Ca2 Mg1 Pb1 Te4 [P2/m, no. 10]; r²SCAN+rVV10 shifted to the HSE06 gap; static refractive index n(0) 2.86; ε$_∞$ 8.19; real part of the complex refractive index at 589 nm 3.21; optical anisotropy Δn in the long-wavelength limit 0.059; birefringence at 589 nm 0.108; direct optical absorption onset E$_{onset}$ at 1 μm⁻¹ 2.79 eV
NbPt [Pm$\bar{3}$m, #221]; GAM (remark: without LO-TO splitting); highest optical phonon frequency at Γ 117 cm^-1
Al2SiO5 [Pnnm]; hybrid DFT (HSE06); magnetic moment per atom 0.00 μ_B/atom
CrO$_4$Sn [Cmmm, #65]; DFT (r2SCAN); Cr local moment 1.85 Bohr magnetons
GeNi$_2$PdPtSi [P4mm, #99]; DFT (r2SCAN); DOS within ~0.4 eV of E$_F$ 0.201 states/eV per atom; highest Γ-point phonon frequency of the simulation cell 414.4 cm^-1; mixing enthalpy with respect to P4mm Pt$_2$Ni$_2$GeSi and P4mm Pd$_2$Ni$_2$GeSi -13.35 meV/atom
Li$_4$N$_4$SnTi [C2/m, #12]; DFT (r2SCAN); harmonic average of the effective mass of holes over crystal directions 0.592 mₑ; highest Γ-point phonon frequency of the simulation cell 644.7 cm^-1
CuLa$_3$O$_2$S$_3$ [Pnma, #62]; hybrid DFT (HSE06); ε$_∞$ 6.19; index of refraction (n) 2.49; birefringence 0.053; sub-gap reflectivity R 0.182; electronic polarizability 26.3 Å³ per formula unit
Ni$_2$Pt$_5$Zn [Pbam, #55]; DFT (r2SCAN); ω$_p$ 3.81 eV; RMS Fermi velocity 3.26 ×10⁵ m/s; electrical resistivity times electron MFP 13.5 ×10⁻¹⁶ Ω m²; minimum plasma energy ħω_p 3.40 eV; plasma frequency along the direction where it is highest 4.28 eV; ρλ product along the best axis 11.4 ×10⁻¹⁶ Ω m²
ceria (CeO$_2$), holes in the valence band; PBEsol on HSE06 bands; carrier drift mobility (300 K) 23 cm²/Vs; weighted mobility (T = 300 K) 460 cm²/Vs; diffusivity at 300 K 0.59 cm²/s; transport lifetime τ$_{tr}$ at 300 K 18 fs; acoustic phonon contribution to resistivity (to the nearest 5%) 20; conductivity effective mass m*$_c$ at T = 300 K 1.4 mₑ
Cu$_2$Pd [I4/mmm, #139]; DFT (r2SCAN); volume-specific absorption cross-section σ$_{abs}$/V of a small sphere in H₂O (400–700 nm) 21 μm²/μm³; volume-specific absorption cross-section σ$_{abs}$/V of a small sphere in H₂O (700–1350 nm) 4.3 μm²/μm³
O$_{12}$P$_3$SbTiZn [R3c, #161], 121Sb Mössbauer spectrum; DFT (r2SCAN); Sb isomer shift δ (vs. InSb) -7.65 mm/s; eQV_zz(Sb) 6.82 mm/s; principal EFG component V$_{zz}$ at the Sb site -15.6 ×10²¹ V/m²; η of the EFG at Sb 0.00
AgI$_3$Mg [P$\bar{3}$1m, #162]; r²SCAN+rVV10; mean Bader effective charge Q$_B$ of Ag 0.31 e; mean Bader effective charge Q$_B$ of Mg 1.67 e; mean Bader effective charge Q$_B$ of I -0.66 e
BN [P$\bar{6}$m2, #187]; hybrid DFT (HSE06); calculated single-layer band gap 5.65 eV
AlF$_6$Rh [R$\bar{3}$, #148]; DFT (r2SCAN); principal EFG component V$_{zz}$ at the F site 16.7 ×10²¹ V/m²; η of the EFG at F 0.28
Hg$_6$S$_5$Te [C2, #5], substitutional As on the S site (site 3 of 3), on 1 of 15 sublattice sites; MVS; calculated largest eigenvalue gap in the neighborhood of the Fermi level 1.378 eV; calculated HOMO-LUMO energy gap ΔE$_{HL}$ 0.000 eV
TaW$_7$ [Im$\bar{3}$m, #229]; DFT (r2SCAN); mean coefficient of linear thermal expansion at 100 K 2.9 ppm/°C; mean coefficient of linear thermal expansion at 200 K 4.1 ppm/°C; mean coefficient of linear thermal expansion at 300 K 4.4 ppm/°C; mean coefficient of linear thermal expansion at 400 K 4.5 ppm/°C; mean coefficient of linear thermal expansion at 500 K 4.5 ppm/°C; mean coefficient of linear thermal expansion at 700 K 4.5 ppm/°C
BaSi [Cmcm, #63]; r²SCAN + SOC (remark: The undoped crystal's own electrons and holes change the coefficient by 10 μV/K or more up to 10²⁰ per cm³ at 300 K, up to 10²⁰ at 600 K and up to 10²¹ at 900 K, and the second set's often at heavier doping and lower temperature too. Those values, of which some even have their sign reversed, hang on the overlap, and on giving electrons and holes the same relaxation time. r2SCAN can close a real gap. HSE06 gives these bands no gap); undoped electrical conductivity over relaxation time along the c axis at 300 K 120 ×10¹⁸ per Ω m s; undoped electrical conductivity over relaxation time along the c axis at 600 K 130 ×10¹⁸ per Ω m s; undoped electrical conductivity over relaxation time along the c axis at 900 K 140 ×10¹⁸ per Ω m s
W(110) on Sc-ended ScB2(11−21) (aluminium diboride structure); r²SCAN+rVV10; interfacial cleavage energy 3.03 J/m^2; interfacial work of adhesion (bounded above by 2γ of the metal) 3.03 J/m^2; contact angle 103 °; film–substrate separation 1.94 Å
C$_9$H$_6$BrNO [C2/c, #15]; r²SCAN+rVV10; principal EFG component V$_{zz}$ at the O site 14.7 ×10²¹ V/m²; η of the EFG at O 0.50; magnitude of the O quadrupole coupling constant 9.07 MHz; max. NQR freq. (O) 2.60 MHz; principal EFG component V$_{zz}$ at the N site -8.23 ×10²¹ V/m²; η of the EFG at N 0.15
LiPt$_6$V [P4/mmm, #123]; DFT (r2SCAN); principal EFG component V$_{zz}$ at the Li site 0.03 ×10²¹ V/m²; η of the EFG at V 0.00
FeCo (110) [Pm$\bar{3}$m] with a Li (110) [Im$\bar{3}$m] overlayer, coincidence cell 2; r²SCAN+rVV10; work of separation (WoS) 2.16 J/m^2; shortest distance across the interface 2.48 Å; contact potential -1.74 eV
Au$_3$Lu [Pmmn, #59]; DFT (r2SCAN); reflectivity (450 nm) 48 %; reflectivity (550 nm) 61 %; reflectivity (633 nm) 65 %; reflectivity (650 nm) 65 %
BeBrF [P2$_1$/c, #14]; r²SCAN+rVV10; electron effective mass 0.44 mₑ
Bi$_2$Ti$_4$Zn [I4/mcm, #140]; DFT (r2SCAN); principal EFG component V$_{zz}$ at the Ti site 1.98 ×10²¹ V/m²; η of the EFG at Ti 0.30; magnitude of the Ti quadrupole coupling constant 11.8 MHz; max. NQR freq. (Ti) 2.51 MHz; principal EFG component V$_{zz}$ at the Zn site 4.01 ×10²¹ V/m²; η of the EFG at Zn 0.00